DFT results

With HSE06 hybrid DFT, we obtain for CsTiSe2 (space group C2/c) (-1% biaxial strain in the (100) plane) a longest Cs bond length in the first coordination shell of 3.972 Å and a strain component in the direction normal to (100) of 0.880 %.